## TiSiO4 (space group I41md)
rigid-ion Morse (force field) results
unit cell volume (24 atoms): 226.2 Å³
volume per atom: 9.426 Å³

## BiCuMo2O8 (space group I-4)
r2SCAN+rVV10 results
unit cell volume (24 atoms): 295.4 Å³

## CdScRhPt (space group No. 216)
LAK results
unit cell volume: 283.3 Å³
number of atoms in the cell: 16

## Sc<sub>3</sub>Mg<sub>2</sub>Pd<sub>3</sub> (space group No. 193)
r²SCAN results
unit cell volume: 300.2 Å³
number of formula units Z: 2

## MnCoGe (space group No. 46)
r²SCAN results
unit cell volume (Z = 12): 466.2 Å³
volume per atom: 12.95 Å³

## PbHg2ZnTe2S2 (space group Pmm2)
optB88-vdW results
unit cell volume (Z = 1): 258.6 Å³

## Ge<sub>2</sub>TeI<sub>2</sub> (space group No. 166)
r2SCAN+D4 results
unit cell volume (hexagonal axes, Z = 3): 482.7 Å³

## Ti3TaCN3 (space group P4/mmm)
GFN1-xTB (tight binding) results
unit cell volume: 69.35 Å³
number of formula units Z: 1
volume per atom: 8.669 Å³

## YIF<sub>8</sub> (space group No. 4)
r2SCAN+rVV10 results
unit cell volume (20 atoms): 319.8 Å³

## Fe2CoMnNi4 (space group Pmmm)
SevenNet-0 (machine-learned potential) results
unit cell volume (Z = 1): 90.44 Å³
volume per atom: 11.31 Å³

## Li<sub>5</sub>ON (space group No. 160)
HSE results
unit cell volume (hexagonal axes, Z = 3): 170.3 Å³

## Rb3OF (space group C2/c)
r²SCAN results
unit cell volume: 1180 Å³
number of formula units Z: 8
volume per atom: 29.51 Å³

## Co<sub>3</sub>Ni<sub>2</sub>Ag (space group No. 164)
SevenNet-l3i5 (machine-learned potential) results
unit cell volume: 72.08 Å³
number of atoms in the cell: 6
volume per atom: 12.01 Å³

## monoclinic LaInZnTe3 (space group P2_1/m)
r²SCAN results
unit cell volume (12 atoms): 431.0 Å³

## Rb<sub>4</sub>TiPtH<sub>12</sub> (space group No. 164)
GGA-PBEsol results
unit cell volume: 278.0 Å³
number of formula units Z: 1

## Ca<sub>2</sub>RhH<sub>6</sub> (space group No. 164)
r²SCAN results
unit cell volume (9 atoms): 92.70 Å³
volume per atom: 10.30 Å³

## InSeF (space group No. 186)
DFT-LDA results
unit cell volume (6 atoms): 108.6 Å³

## Sc<sub>5</sub>InN<sub>6</sub> (space group No. 123)
vdW-DF-cx results
unit cell volume (12 atoms): 138.9 Å³

## NiAs-type MgS (space group P63/mmc)
PET-MAD-S 1.6 (machine-learned potential) results
unit cell volume: 70.86 Å³
number of formula units Z: 2

## SrGe<sub>2</sub>Te<sub>3</sub> (space group No. 164)
OFR2 results
unit cell volume (Z = 1): 175.9 Å³

## InGaS2 (space group Cm)
PET-OMat-S+D3(BJ) (machine-learned potential) results
remark: doubtful: it relaxed to a cell whose proportions differ from the given one's by over 8%
unit cell volume: 175.2 Å³
number of formula units Z: 2

## Fe8Co7B2 (space group P4/mbm)
r²SCAN results
unit cell volume: 366.5 Å³
number of formula units Z: 2

## ordered Hf<sub>0.5</sub>Ti<sub>0.5</sub>Ge (space group No. 51)
GGA-PBE results
unit cell volume (8 atoms): 141.1 Å³

## NbZr<sub>2</sub>O<sub>6</sub> (space group No. 71)
GGA-PBE results
unit cell volume: 196.6 Å³
number of formula units Z: 2